Q: What does r²SCAN+rVV10 give for Ti$_2$WO$_7$ in Cmmm?
A: The magnetic moment is 0.00 μB/formula unit.

Task: estimate the r2SCAN result for Y$_3$ZrO in Pm$\bar{3}$m.
Answer: magnetic moment 0.00 μB/formula unit

Task: estimate the PBEsol result for Tb2Fe2CSi2 in C2/m (remark: other calculations of this phase find no net moment).
Answer: magnetic moment 11.95 μB/formula unit

Task: estimate the r2SCAN result for TaInSi in P4/nmm.
Answer: magnetic moment 0.00 μB/formula unit

Q: What does r²SCAN+U give for Ni$_3$Fe$_2$TiO$_8$ in P4$_3$32 (remark: the magnetic order is undecided)?
A: The magnetic moment is 4.00 μB/formula unit.

Task: estimate the PBEsol result for Zr6OsSb2 in P-62m.
Answer: magnetic moment 0.00 μB/formula unit

Q: What does r2SCAN give for LiInBi in F$\bar{4}$3m?
A: The magnetic moment is 0.00 μB/formula unit.

Task: estimate the r²SCAN+U result for Ac$_2$CoHfO$_6$ in P2$_1$/c.
Answer: magnetic moment 0.00 μB/formula unit

Task: estimate the AM05 result for MnFe3 in P63/mmc.
Answer: magnetic moment 0.00 μB/formula unit

Task: estimate the r2SCAN result for LuRu2 in Fd-3m (remark: the magnetic order is undecided).
Answer: magnetic moment 0.4 μB/formula unit

Task: estimate the PBE0 result for Sr$_2$ZrGeO$_6$ in I4/m.
Answer: magnetic moment 0.00 μB/formula unit

Task: estimate the r2SCAN result for MgZr$_3$Nb$_6$ in P4/mmm.
Answer: magnetic moment 0.00 μB/formula unit

Task: estimate the r²SCAN0 result for Ba$_{24}$Sr$_{11}$CuO$_{36}$ in Pm (remark: the magnetic order is undecided).
Answer: magnetic moment 1.00 μB/formula unit

Task: estimate the r2SCAN result for AlRhNpO$_6$ in P4$_2$nm.
Answer: magnetic moment 0.00 μB/formula unit

Task: estimate the r²SCAN+U result for Na3CoO3 in P-1.
Answer: magnetic moment 0.00 μB/formula unit

Q: What does PBEsol give for HfTa$_{15}$O$_{35}$ in Amm2?
A: The magnetic moment is 0.00 μB/formula unit.

Task: estimate the HSE06 result for Cr$_2$CSn in P6$_3$/mmc (remark: another spin order may be lower).
Answer: magnetic moment 6.00 μB/formula unit

Q: What does r2SCAN give for Cs2La4O4Te3 in I4/mmm?
A: The magnetic moment is 0.00 μB/formula unit.

Task: estimate the HSE06 result for SrFe$_2$ZrO$_6$ in Pmn2$_1$ (remark: not the ground state).
Answer: magnetic moment 10.0 μB/formula unit

Task: estimate the r2SCAN result for Y$_2$Rh$_2$Si in C2/c.
Answer: magnetic moment 0.00 μB/formula unit

Q: What does optB86b-vdW give for Ga$_4$SnSb$_2$Se in I$\bar{4}$2m?
A: The magnetic moment is 0.00 μB/formula unit.

Task: estimate the r²SCAN+rVV10 result for RbCo$_2$P$_2$ in I4/mmm.
Answer: magnetic moment 0.00 μB/formula unit

Q: What does r²SCANh give for pyrochlore terbium tin oxide (remark: 4f moments left out)?
A: The magnetic moment is 0.00 μB/formula unit.

Task: estimate the LDA result for TiRh$_2$Co in C2/m.
Answer: magnetic moment 0.00 μB/formula unit